Calculated properties

Cl7Cu2KRb2 [I4/mmm]
functional: r2SCAN+U+rVV10
energy above hull: 37 meV/atom
states at Fermi level: 0.15 per eV per atom
unenhanced Sommerfeld coefficient: 4.1 mJ/(mol K²)
density: 3.27 g/cm³

InTe4Y2 [C2/m]
functional: r2SCAN+rVV10
energy above hull: 95 meV/atom
cohesive energy: 4.28 eV/atom
states at Fermi level: 0.33 per eV per atom
unenhanced Sommerfeld coefficient: 5.46 mJ/(mol K²)
density: 5.65 g/cm³
formation energy with spin-orbit coupling: -1.226 eV/atom

FeSb2Zr6 [P-62m]
functional: DFT-r2SCAN
energy above hull: 0.0 meV/atom
cohesive energy: 5.42 eV/atom
states at Fermi level: 0.64 per eV per atom
unenhanced Sommerfeld coefficient: 13.50 mJ/(mol K²)
density: 7.26 g/cm³
formation energy with spin-orbit coupling: -0.546 eV/atom

LaCoGa4 [Pmma]
functional: DFT-r2SCAN
energy above hull: 42 meV/atom
cohesive energy: 3.81 eV/atom
states at Fermi level: 0.24 per eV per atom
unenhanced Sommerfeld coefficient: 3.36 mJ/(mol K²)
density: 7.38 g/cm³

Fe2MgZr6 [Immm]
functional: DFT-r2SCAN
energy above hull: 147 meV/atom
cohesive energy: 4.94 eV/atom
states at Fermi level: 0.82 per eV per atom
unenhanced Sommerfeld coefficient: 17.46 mJ/(mol K²)
density: 6.15 g/cm³

TaTe4Zr [P-3m1]
functional: r2SCAN+rVV10
energy above hull: 43 meV/atom
cohesive energy: 4.76 eV/atom
states at Fermi level: 0.57 per eV per atom
unenhanced Sommerfeld coefficient: 8.10 mJ/(mol K²)
density: 7.51 g/cm³
formation energy with spin-orbit coupling: -0.696 eV/atom

B2Rh5Sc3 [P4/mbm]
functional: DFT-r2SCAN
energy above hull: 0.0 meV/atom
cohesive energy: 6.11 eV/atom
states at Fermi level: 0.36 per eV per atom
unenhanced Sommerfeld coefficient: 8.4 mJ/(mol K²)
density: 8.08 g/cm³

MgTa4Pt5 [P4/mmm]
functional: DFT-r2SCAN
energy above hull: 5 meV/atom
cohesive energy: 6.92 eV/atom
states at Fermi level: 0.39 per eV per atom
unenhanced Sommerfeld coefficient: 9.1 mJ/(mol K²)
density: 17.89 g/cm³
formation energy with spin-orbit coupling: -0.720 eV/atom

NiMnSe2 [P4/mmm]
functional: r2SCAN+rVV10
energy above hull: 92 meV/atom
cohesive energy: 4.00 eV/atom
states at Fermi level: 0.11 per eV per atom
unenhanced Sommerfeld coefficient: 1.04 mJ/(mol K²)
density: 6.31 g/cm³

Np2Rb3S6Th [C2/m]
functional: r2SCAN+rVV10
energy above hull: 22 meV/atom
cohesive energy: 5.02 eV/atom
states at Fermi level: 0.36 per eV per atom
unenhanced Sommerfeld coefficient: 10.3 mJ/(mol K²)
density: 5.64 g/cm³
formation energy with spin-orbit coupling: -1.867 eV/atom

Pd9Sc2V [P4/mmm]
functional: DFT-r2SCAN
energy above hull: 0.0 meV/atom
cohesive energy: 4.81 eV/atom
states at Fermi level: 0.43 per eV per atom
unenhanced Sommerfeld coefficient: 12.0 mJ/(mol K²)
density: 9.95 g/cm³

CSbTi4 [C2/c]
functional: DFT-r2SCAN
energy above hull: 106 meV/atom
cohesive energy: 5.37 eV/atom
states at Fermi level: 0.68 per eV per atom
unenhanced Sommerfeld coefficient: 9.60 mJ/(mol K²)
density: 5.69 g/cm³
formation energy with spin-orbit coupling: -0.556 eV/atom

AuGa2Sc3 [P4/mmm]
functional: DFT-r2SCAN
energy above hull: 36 meV/atom
cohesive energy: 4.24 eV/atom
states at Fermi level: 0.57 per eV per atom
unenhanced Sommerfeld coefficient: 8.04 mJ/(mol K²)
density: 6.88 g/cm³
formation energy with spin-orbit coupling: -0.719 eV/atom

AuCuY2 [P21/m]
functional: DFT-r2SCAN
energy above hull: 4 meV/atom
cohesive energy: 4.49 eV/atom
states at Fermi level: 0.74 per eV per atom
unenhanced Sommerfeld coefficient: 7.00 mJ/(mol K²)
density: 8.00 g/cm³
formation energy with spin-orbit coupling: -0.621 eV/atom

PSc2Te [P63/mmc]
functional: DFT-r2SCAN
energy above hull: 0.0 meV/atom
cohesive energy: 5.04 eV/atom
states at Fermi level: 0.50 per eV per atom
unenhanced Sommerfeld coefficient: 4.72 mJ/(mol K²)
density: 4.73 g/cm³
formation energy with spin-orbit coupling: -1.611 eV/atom

AuPdTe4 [C2/m]
functional: r2SCAN+rVV10
energy above hull: 6 meV/atom
cohesive energy: 3.25 eV/atom
states at Fermi level: 0.42 per eV per atom
unenhanced Sommerfeld coefficient: 5.94 mJ/(mol K²)
density: 8.87 g/cm³
formation energy with spin-orbit coupling: -0.201 eV/atom

AuZnIn2 [Amm2]
functional: DFT-r2SCAN
energy above hull: 92 meV/atom
cohesive energy: 2.56 eV/atom
states at Fermi level: 0.30 per eV per atom
unenhanced Sommerfeld coefficient: 2.80 mJ/(mol K²)
density: 9.83 g/cm³
formation energy with spin-orbit coupling: -0.148 eV/atom

C3MnU2 [Immm]
functional: DFT-r2SCAN
energy above hull: 0.0 meV/atom
cohesive energy: 6.42 eV/atom
states at Fermi level: 0.57 per eV per atom
unenhanced Sommerfeld coefficient: 8.04 mJ/(mol K²)
density: 11.8 g/cm³
formation energy with spin-orbit coupling: -0.307 eV/atom

As4Ca2HfY [P2/m]
functional: DFT-r2SCAN
energy above hull: 58 meV/atom
cohesive energy: 4.66 eV/atom
states at Fermi level: 0.32 per eV per atom
unenhanced Sommerfeld coefficient: 5.92 mJ/(mol K²)
density: 5.55 g/cm³
formation energy with spin-orbit coupling: -1.399 eV/atom

Ba5InPt2 [I4/mcm]
functional: DFT-r2SCAN
energy above hull: 17 meV/atom
cohesive energy: 3.66 eV/atom
states at Fermi level: 0.71 per eV per atom
unenhanced Sommerfeld coefficient: 13.44 mJ/(mol K²)
density: 6.58 g/cm³
formation energy with spin-orbit coupling: -0.640 eV/atom

ZrCuP2 [P4/nmm]
functional: DFT-r2SCAN
energy above hull: 41 meV/atom
cohesive energy: 4.94 eV/atom
states at Fermi level: 0.34 per eV per atom
unenhanced Sommerfeld coefficient: 3.20 mJ/(mol K²)
density: 5.97 g/cm³

AlInSr [C2/m]
functional: DFT-r2SCAN
energy above hull: 15 meV/atom
cohesive energy: 3.04 eV/atom
states at Fermi level: 0.24 per eV per atom
unenhanced Sommerfeld coefficient: 1.71 mJ/(mol K²)
density: 4.63 g/cm³

CaLa2RhY [P4/mmm]
functional: DFT-r2SCAN
energy above hull: 86 meV/atom
cohesive energy: 4.21 eV/atom
states at Fermi level: 1.34 per eV per atom
unenhanced Sommerfeld coefficient: 15.80 mJ/(mol K²)
density: 4.72 g/cm³

PtSiSn2Sr [I4mm]
functional: DFT-r2SCAN
energy above hull: 44 meV/atom
cohesive energy: 4.37 eV/atom
states at Fermi level: 0.27 per eV per atom
unenhanced Sommerfeld coefficient: 3.15 mJ/(mol K²)
density: 7.78 g/cm³
formation energy with spin-orbit coupling: -0.629 eV/atom

Ag2Zn6Al [C2/c]
functional: DFT-r2SCAN
energy above hull: 59 meV/atom
cohesive energy: 1.99 eV/atom
states at Fermi level: 0.21 per eV per atom
unenhanced Sommerfeld coefficient: 4.41 mJ/(mol K²)
density: 7.46 g/cm³

AgGaAl2 [P4/mmm]
functional: DFT-r2SCAN
energy above hull: 77 meV/atom
cohesive energy: 3.17 eV/atom
states at Fermi level: 0.30 per eV per atom
unenhanced Sommerfeld coefficient: 2.84 mJ/(mol K²)
density: 5.79 g/cm³

BaPdZn2 [Cmcm]
functional: DFT-r2SCAN
energy above hull: 0.0 meV/atom
cohesive energy: 2.74 eV/atom
states at Fermi level: 0.45 per eV per atom
unenhanced Sommerfeld coefficient: 4.24 mJ/(mol K²)
density: 6.63 g/cm³

La6Sb15Zn [Imm2]
functional: r2SCAN+rVV10
energy above hull: 0.0 meV/atom
cohesive energy: 4.01 eV/atom
states at Fermi level: 0.27 per eV per atom
unenhanced Sommerfeld coefficient: 13.9 mJ/(mol K²)
density: 6.88 g/cm³
formation energy with spin-orbit coupling: -0.875 eV/atom

ScSi2Zn2 [C2/m]
functional: DFT-r2SCAN
energy above hull: 102 meV/atom
cohesive energy: 3.53 eV/atom
states at Fermi level: 0.24 per eV per atom
unenhanced Sommerfeld coefficient: 2.75 mJ/(mol K²)
density: 4.58 g/cm³

ZnIn6Bi [C2/m]
functional: DFT-r2SCAN
energy above hull: 86 meV/atom
cohesive energy: 2.21 eV/atom
states at Fermi level: 0.44 per eV per atom
unenhanced Sommerfeld coefficient: 8.24 mJ/(mol K²)
density: 7.65 g/cm³
formation energy with spin-orbit coupling: 0.058 eV/atom

In3TaZr12 [P4/mmm]
functional: DFT-r2SCAN
energy above hull: 49 meV/atom
cohesive energy: 5.39 eV/atom
states at Fermi level: 0.90 per eV per atom
unenhanced Sommerfeld coefficient: 33.9 mJ/(mol K²)
density: 7.54 g/cm³
formation energy with spin-orbit coupling: -0.179 eV/atom

Bi5HfY3 [P63/mcm]
functional: r2SCAN+rVV10
energy above hull: 59 meV/atom
cohesive energy: 4.38 eV/atom
states at Fermi level: 0.38 per eV per atom
unenhanced Sommerfeld coefficient: 8.01 mJ/(mol K²)
density: 9.95 g/cm³
formation energy with spin-orbit coupling: -0.767 eV/atom